We ran r2SCAN meta-GGA on C14 HfFe2 (P63/mmc) and found that its colour CIELAB (L*) is 82, its colour CIELAB (a*) is -3, its colour CIELAB (b*) is 4 and its colour CIELAB (C*) is 5.
When monoclinic Ca2ScZrAs4 (P2/m) is calculated with r2SCAN meta-GGA, the colour CIELAB (L*) is 68, the colour CIELAB (a*) is -4, the colour CIELAB (b*) is 13 and the colour CIELAB (C*) is 14.
We ran r2SCAN meta-GGA on monoclinic Sc2Pd3Au2 (C2/m) and found that its colour CIELAB (L*) is 74, its colour CIELAB (a*) is 1, its colour CIELAB (b*) is 0.00 and its colour CIELAB (C*) is 1.
We ran r2SCAN meta-GGA on hexagonal LaNi2Ag3 (P6/mmm) and found that its colour CIELAB (L*) is 81, its colour CIELAB (a*) is 3, its colour CIELAB (b*) is 2 and its colour CIELAB (C*) is 4.
We ran r2SCAN meta-GGA on hexagonal BaIr2In9 (P6/mmm) and found that its colour CIELAB (L*) is 83, its colour CIELAB (a*) is 0.00, its colour CIELAB (b*) is 2 and its colour CIELAB (C*) is 2.
When tetragonal ZnGa2AlAs4 (I-42m) is calculated with r2SCAN meta-GGA, the colour CIELAB (L*) is 53, the colour CIELAB (a*) is -3, the colour CIELAB (b*) is -15 and the colour CIELAB (C*) is 15.
When Pd5Cu2Au4 (C2/m) is calculated with r2SCAN meta-GGA, the colour CIELAB (L*) is 82, the colour CIELAB (a*) is 1, the colour CIELAB (b*) is 6 and the colour CIELAB (C*) is 6.
We ran r2SCAN meta-GGA on hexagonal SrAuIn (P-6m2) and found that its colour CIELAB (L*) is 81, its colour CIELAB (a*) is 5, its colour CIELAB (b*) is 3 and its colour CIELAB (C*) is 6.